Computed values

Ta8BaSe5 (Cmmm, #65) by DFT (r2SCAN) -> unit-cell volume (Z = 2) 599.8 Å³
HfO2 (Pca21, #29) by r2SCAN+D3(BJ)-ATM -> unit cell volume (Z = 4) 132.9 Å³, volume per atom 11.07 Å³
SnLa12Ge4S28 (P1, #1) by DFT (r2SCAN) -> cell volume V (45 atoms) 1099 Å³
PbBrF (P4/nmm) by optB86b-vdW -> unit-cell volume 133.1 Å³, number of formula units Z 2
AuMgYO3 (C2/m, #12) by DFT (r2SCAN) -> volume of the conventional unit cell 380.2 Å³, number of formula units Z 4
In3MgLa4 (R-3m, #166) by DFT-PBEsol -> cell volume V (hexagonal axes, Z = 3) 711.9 Å³
In2CaS3O (Cm, #8) by SevenNet-0 (machine-learned potential) -> conventional cell volume 306.0 Å³, number of formula units Z 2, volume per atom 21.86 Å³
modderite (CoAs) by PET-OMat-S (machine-learned potential) -> unit cell volume (8 atoms) 107.5 Å³